Crystal; Symmetry; Case; Functional; Remark; Result
pyrochlore Y2Ge2O7; -; -; strained cells' levels (r2SCAN, without spin-orbit coupling); -; deformation potential constant E_1 for electrons 11.7 eV
FrBiMnCl6; P312, #149; -; HSE06; -; "calculated lowest direct bandgap 4.82 eV; calculated band gap with SOC 3.69 eV"
Pd7Ni2Sn2Sb; P-3m1, #164; under 8 GPa; r2SCAN; -; mean density of states in a window of roughly ±0.4 eV centred on E_F 0.471 states/eV per atom
La2MgPt6B; R-3m; -; r2SCAN; -; average interband ε₂ between 800 and 2500 nm 28
MgSnAsP; Cc; -; r2SCAN+rVV10 and r2SCAN; -; "Raman shift of the strongest line 201 cm⁻¹; percentage contribution of the strongest mode to the total integrated Raman intensity 23; Raman scattering efficiency S of the strongest mode 1800 ×10⁻⁹ per cm per sr; total Raman efficiency S_tot 7900 ×10⁻⁹ per cm per sr; average electronic dielectric constant 8.82"
K2NpPuS4; P2/m; -; r2SCAN+rVV10; -; "Pu 5f PDOS per atom integrated over occupied states 5.3; centroid of the occupied Pu 5f PDOS (E_VBM = 0) -1.07 eV; S 3p PDOS per atom integrated over occupied states 4.7; centroid of the occupied S 3p PDOS (E_VBM = 0) -3.31 eV"
Y2SnTe4; Cm; at 2 GPa; r2SCAN; -; electron band mass 0.36 mₑ
Ti3Se2; I4/mmm, #139; -; r2SCAN+rVV10; -; "shear modulus of elasticity 44.1 GPa; Young modulus 107 GPa; negative ratio of transverse to axial strain 0.21; theoretical density 5.39 g/cc; bulk modulus 46.7 GPa; elastic anisotropy (universal index) 3.6"
FeRh2Ir; I4/mmm, #139; -; r2SCAN; -; cell volume per atom 13.5 Å³ per atom
Y8C3NS4; R-3m, #166; substitutional chlorine on the sulfur site (site 2 of 2), 1 out of 8; r2SCAN+rVV10+SOC; doubtful: it includes the strain energy of another functional's geometry; energy of substitution 0.71 eV
BaSr2MgSb2O; I4mm, #107; -; SCAN0; -; calculated band gap 2.24 eV
h-BN; P63/mmc; B vacancy; r2SCAN; "v_B(-3) may not be converged; v_B can rearrange into a lower defect"; (2−/3−) triple acceptor level above the valence band 4.32 eV